Simulation summary

Calculations on Ga2SnGeS6 [Fdd2, no. 43] with PBE0 yield a unit cell volume of 3957 Å³ and a number of atoms in the cell of 160.
Calculations on B27 YCu with r2SCAN yield a unit cell volume (Z = 4) of 171.8 Å³.
With PBEsol, we obtain for Cu2PdZn4 [I4/mmm, no. 139] a unit cell volume (Z = 2) of 199.3 Å³.
With PBEsol, we obtain for KLiCdS2 [I-4m2] a unit cell volume (Z = 2) of 225.0 Å³.
Calculations on ThNCl [R-3m, no. 166] with SevenNet-0 (machine-learned potential) yield a unit cell volume (hexagonal axes, 18 atoms) of 435.2 Å³ and a volume per atom of 24.18 Å³.
With rVV10, we obtain for α-MoO3 a unit cell volume (Z = 4) of 206.9 Å³.
Calculations on Ga7AsSb6 [R3m] with r2SCAN yield a unit cell volume (hexagonal axes) of 1175 Å³, a number of atoms in the cell of 42 and a volume per atom of 27.97 Å³.
With MACE-MPA-0+D3(BJ) (machine-learned potential), we obtain for Sc2AsPS8 [P1, no. 1] a unit cell volume of 257.1 Å³ and a number of atoms in the cell of 12.